{"formula": "TiGa", "sg": "Cmcm", "xc": "PBEsol", "volume [Å³ per atom]": 16}